Simulation summary

HgZn3Se4 (space group P-43m) by hybrid DFT (HSE06) → cell volume 197.0 Å³, number of formula units Z 1, volume per atom 24.62 Å³
Gd2Cu2In (space group P4/mbm) by hybrid DFT (HSE06) → cell volume (Z = 2) 221.5 Å³, volume per atom 22.15 Å³
Ti5Si4 (space group Pnma) by DFT (r2SCAN) → cell volume (Z = 4) 542.9 Å³
Cs2MgI4 (space group I4/mmm) by hybrid DFT (HSE06) → cell volume 660.0 Å³, number of formula units Z 2
Ba4B11O20F (space group Cmc21) by DFT (LDA) → cell volume 1663 Å³, number of atoms in the cell 144
In3N2P (space group P3m1) by DFT-PBEsol → cell volume (6 atoms) 110.6 Å³, volume per atom 18.44 Å³
Ta6Co7 (space group R-3m) by DFT (r2SCAN) → cell volume (hexagonal axes, 39 atoms) 525.3 Å³
Ga2PSb (space group P3m1) by PET-OMat-S (machine-learned potential) → cell volume (4 atoms) 101.5 Å³
CsLaTe2 (space group C2/m) by hybrid DFT (HSE06) → cell volume (Z = 2) 348.7 Å³
BaSrTiNbO6 (space group F-43m) by SevenNet-0 (machine-learned potential) → cell volume 534.8 Å³, number of atoms in the cell 40, volume per atom 13.37 Å³
BaAl2SnO6 (space group R32) by DFT-PBE → cell volume (hexagonal axes, Z = 3) 344.5 Å³, volume per atom 11.48 Å³
CdAs4 (space group P21/c) by r2SCAN+rVV10 → cell volume (Z = 2) 241.2 Å³
ordered Ga0.75Al0.25P (space group I-42m) by PET-OMAD-S (machine-learned potential) → cell volume 323.2 Å³, number of atoms in the cell 16
Y2AlAs3 (space group P-6m2) by DFT-PBE → cell volume 140.4 Å³, number of formula units Z 1
scheelite zirconium germanate by PET-OMAD-S (machine-learned potential) → cell volume 249.3 Å³, number of atoms in the cell 24
ScLaSi2 (space group Amm2) by TM → cell volume 173.9 Å³, number of atoms in the cell 8, volume per atom 21.74 Å³
Ba2Bi2O5 (space group P4/mmm) by DFT (r2SCAN) → cell volume 162.5 Å³, number of formula units Z 1, volume per atom 18.06 Å³
NaNCO (space group R3m) by revPBE → cell volume (hexagonal axes) 193.1 Å³, number of atoms in the cell 12
La2PdZnP2O2 (space group P-4m2) by MACE-MPA-0 (machine-learned potential) → cell volume 140.4 Å³, number of formula units Z 1
CdSiP2 (space group I-42d) by r2SCAN+rVV10 → cell volume 336.2 Å³, number of atoms in the cell 16, volume per atom 21.01 Å³
Cu5GaO4 (space group P-3m1) by hybrid DFT (HSE06) → cell volume 504.0 Å³, number of formula units Z 4, volume per atom 12.60 Å³
TiMn2Ga (space group P4/mmm) by DFT-PBEsol (remark: doubtful) → cell volume (4 atoms) 50.45 Å³
LiN3 (space group C2/m) by r2SCAN+D4 → cell volume 84.24 Å³, number of atoms in the cell 8
CaAgBi (space group P63mc) by DFT (r2SCAN) → cell volume 159.6 Å³, number of formula units Z 2, volume per atom 26.60 Å³